Within r²SCAN, monoclinic Pt₂PdTe₄ (space group No. 12) is found to have a unit cell volume of 338.1 Å³, a number of atoms in the cell of 14 and a volume per atom of 24.15 Å³.

Within SG4, TaNbPd2 (space group P4/mmm) is found to have a unit cell volume (4 atoms) of 63.01 Å³.

Within GGA-PBE, monoclinic GaInO₃ (space group No. 8) is found to have a unit cell volume (Z = 4) of 250.7 Å³ and a volume per atom of 12.53 Å³.

Within GGA-PBEsol, Ba2LuTaO6 (space group Fm-3m) is found to have a unit-cell volume of 580.7 Å³, a number of formula units Z of 4 and a volume per atom of 14.52 Å³.

Within GGA-PBEsol, tetragonal Ni₄Ru₅ (space group No. 139) is found to have a volume of the unit cell of 218.6 Å³ and a number of formula units Z of 2.

Within PET-OMat-S (machine-learned potential), trigonal Hf₂KN₃ (space group No. 164) is found to have a unit cell volume of 84.13 Å³ and a number of atoms in the cell of 6.

Within PET-MAD-S 1.6 (machine-learned potential), RbCdYBr6 (space group P312) is found to have a unit cell volume of 343.6 Å³ and a number of formula units Z of 1.

Within PET-MAD-S 1.6+D3(BJ) (machine-learned potential), ZnSiN2 (space group R3m) is found to have a volume of the unit cell (hexagonal axes) of 123.8 Å³ and a number of atoms in the cell of 12.